## Ni2RhPdSi2 in P4mm
r²SCAN results
volume: 12 Å³ per atom

## ZnCdS2 in Pm
PBEsol results
volume: 22 Å³ per atom

## monoclinic FeNiSb4 in P2/m
r²SCAN results
volume: 21 Å³ per atom

## cubic CoFeHfSn in F-43m
r²SCAN results
volume: 15 Å³ per atom

## GaInAsSb in P3m1
rVV10 results
volume: 30 Å³ per atom

## orthorhombic F6MoRbSr in Imma
r2SCAN+U results
volume: 18 Å³ per atom

## cubic PdRhYZn in F-43m
r²SCAN results
volume: 17 Å³ per atom

## trigonal As2Be2Sr in P-3m1
r²SCAN results
volume: 19 Å³ per atom